First-principles data

| compound | space group | case | functional | remark | result |
|---|---|---|---|---|---|
| Rb$_{2}$CdIn$_{4}$As | P4mm, no. 99 | - | r2SCAN+rVV10, from the Fermi surface | - | average plasma frequency ω$_{p}$ 3.45 eV |
| IrPd | P4/mmm, no. 123 | - | PBEsol | - | average DOS within approximately ±0.4 eV of the Fermi level 1.289 states/eV per atom; G$_{VRH}$ 133.4 GPa; E$_{Hill}$ 347.6 GPa; frequency of the highest optical mode at Γ in the computed cell 237.8 cm-1; ΔH$_{mix}$ from the Fm-3m end members Pd and Ir 171.3 meV/atom; ν$_{H}$ 0.303 |
| antifluorite rubidium sulfide | - | under biaxial strain of +1.6% in the (001) plane, other dimensions fixed | PBEsol | - | strain energy 0.908 meV/atom; average of the two in-plane principal stresses (tension taken as positive) 0.650 GPa |
| ordered Ge$_{0.25}$Si$_{0.75}$ | P3m1, no. 156 | -1% (0001) biaxial strain | PBEsol | - | G$_{VRH}$ 59.67 GPa; E$_{Hill}$ 147.6 GPa; second-order elastic constant C$_{11}$ 185.8 GPa; second-order elastic constant C$_{12}$ 55.74 GPa; second-order elastic constant C$_{13}$ 37.84 GPa |
| ordered Ge$_{1.5}$Si$_{1.5}$N$_{4}$ | Pm, no. 6 | -2.25% strain applied along the [010] axis | GLLB-SC | - | CBM effective mass 0.38 m_0 |
| SnS doped with sodium (10^20.4 cm⁻³) and antimony (10^20.5 cm⁻³) and annealed at 275 °C following growth at 700 °C in 10^−2.5 bar of hydrogen with anion share 1 | - | - | HSE (33% exact exchange) defect energies in mass action | hydrogen from H2 or its compound with the anion, whichever gives it the lower chemical potential | log10 p (cm^-3) 19.67; log10 of the solubility limit in cm⁻³ 20.60; supersaturation Δμ -0.0684 eV |
| Ta$_{7}$O$_{15}$ | I-4m2, no. 119 | - | r2SCAN+rVV10 | - | density 9.14 g/cm^3; energy relative to competing phases 99 meV/atom; E$_{coh}$ 7.50 eV/atom; electronic density of states at the Fermi level N(E$_{F}$) 0.14 per eV per atom |
| MgNb2Co3Sb3 | P3m1 | - | PBE | - | formation energy per atom -0.35 eV/atom |
| Bi$_{2}$Se$_{2}$Te | - | nanosheet, isotropic in-plane strain of -0.8% | HSE06@PBE | - | valence band maximum below the vacuum level 6.09 eV |
| cesium platinide | Pnma, no. 62 | - | r²SCAN | - | volume per atom 39.9 Å^3/atom |
| I$_{3}$Br$_{2}$Cl | Cmcm, no. 63 | - | r2SCAN+rVV10 | - | density 4.48 g/cm^3; energy relative to competing phases 7 meV/atom; E$_{coh}$ 1.56 eV/atom |
| palladium sulfide | P6$_{3}$/mmc, no. 194 | using the NiS cell parameters | PBEsol | - | lowest optical phonon frequency at Γ (imaginary shown as negative) 128.3 cm-1 |